{"formula": "V3Mo2Au", "sg": "P4/mmm, #123", "xc": "r²SCAN", "volume dependence of the magnetic moment, ∂ln m/∂ln V": 2.78, "B [GPa]": 196}
{"formula": "Ga2AlAsSe3", "sg": "P1", "xc": "HSE", "computed energy gap [eV]": 2.02}
{"formula": "Sc2Ag3", "sg": "I4/mmm", "xc": "r²SCAN", "shear modulus of elasticity [GPa]": 34, "elastic modulus [GPa]": 92}
{"formula": "RbCdAuS2", "sg": "Pcca, #54", "case": "electron carriers", "xc": "r²SCAN+SOC", "maximum S²σ/τ at 600 K for abs(S) ≥ 100 μV/K [×10¹⁰ W/(m K² s)]": 13}
{"formula": "C7H6CuIN4", "sg": "C2, #5", "xc": "r²SCAN+SOC", "remark": "The undoped crystal's own electrons and holes change the coefficient by 10 μV/K or more up to 10¹⁸ per cm³ at 900 K, and the second set's often at heavier doping and lower temperature too. Those values hang on the gap, and on giving electrons and holes the same relaxation time. r2SCAN usually makes a gap too narrow. HSE06 gives these bands a gap of 2.79 eV; The holes are so heavy that they may hop rather than move in bands, which the calculation assumes", "intrinsic σ/τ at 900 K [×10¹⁸ per Ω m s]": 0.00023}
{"formula": "monolayer GaSe on Au(110)", "xc": "r²SCAN+rVV10 with HSE06 band edges", "remark": "this method failed a lab check: a barrier's change between two contacts, against spectra", "electron Schottky barrier [eV]": 0.809, "hole Schottky barrier [eV]": 2.18}
{"formula": "a-GeSbTe (atomic ratio Ge:Sb:Te = 21:5:74)", "xc": "r²SCAN with HSE06's shift", "remark": "a learned potential made the glass", "index of refraction at 1550 nm": 4.484}
{"formula": "La3Ni3Si", "sg": "C2/m, #12", "xc": "r²SCAN", "imaginary part of the interband dielectric function at 3 eV": 12, "imaginary part of the interband dielectric function at 5 eV": 6.3}